crystal  symmetry  theory  remark  net magnetic moment [μB per formula unit]
Au3 Mo2 Pd3  Pmmn, no. 59  SOGGA11  -  0.00
Be1 Mg1 O2  R-3m, no. 166  r2SCAN meta-GGA  -  0.00
Mg2 Mn2 S3 Se1  R3m, no. 160  TASK  not the ground state  10.00
B2 Cr3  Cmmm, no. 65  r2SCAN meta-GGA  -  0.46